Simulation summary

Compound  Space group  Theory  Remark  Result
tetragonal PbRb2Br2I2  I4/mmm  LAK  -  volume of the conventional unit cell (Z = 2) 648.8 Å³
orthorhombic Sr2OCl2  Cmmm  DFT (PBEsol)  -  volume of the unit cell 233.5 Å³; number of atoms in the cell 10
monoclinic TcH2Br6  C2/c  r2SCAN+rVV10  -  volume of the conventional unit cell (36 atoms) 936.7 Å³
HfSeBr2  R3m  DFT (PBEsol)  doubtful: it relaxed to a cell whose proportions differ from the given one's by over 8%  cell volume V (hexagonal axes, 12 atoms) 343.6 Å³
layered RhLiO2  R-3m  DFT (PBE)  -  cell volume (hexagonal axes, 12 atoms) 118.7 Å³; volume per atom 9.895 Å³
monoclinic sodium barium copper sulfide NaBa2Cu3S5  C2/m  RPBE  -  cell volume V 997.0 Å³; number of atoms in the cell 44; volume per atom 22.66 Å³
GaGe5  P-3m1  DFT (PBEsol)  -  cell volume V (Z = 1) 111.1 Å³; volume per atom 18.52 Å³
trigonal Zn2NCl  P3m1  PET-MAD-S 1.6+D3(BJ) (machine-learned potential)  -  cell volume V 64.56 Å³; number of atoms in the cell 4
monoclinic Ti-Al compound TiAl2  P2/m  DFT (PBEsol)  -  unit cell volume (6 atoms) 95.40 Å³
FeScGeSe5  P21/m  r2SCAN+rVV10  -  cell volume 405.9 Å³; number of formula units Z 2
hexagonal Cd-La-Pd compound CdLaPd  P-62m  SevenNet-0 (machine-learned potential)  -  cell volume (Z = 3) 219.6 Å³
orthorhombic Li-Mg-La-Pd compound LiMgLaPd2  F222  DFT (LDA)  -  unit-cell volume 383.9 Å³; number of formula units Z 4
monoclinic lithium aluminum tungsten oxide LiAlW2O8  C2/c  DFT (r2SCAN)  -  cell volume V (48 atoms) 496.3 Å³
hexagonal CrHfCa2C2N2  P6_3/mmc  DFT (r2SCAN)  -  volume of the conventional unit cell (Z = 2) 199.0 Å³; volume per atom 12.44 Å³
triclinic AsSe2S3F  P1  rVV10  -  volume of the conventional unit cell (Z = 1) 168.5 Å³; volume per atom 24.08 Å³
cubic barium ruthenium hydride Ba2RuH6  Fm-3m  r2SCAN+rVV10  -  volume of the conventional unit cell 509.0 Å³; number of formula units Z 4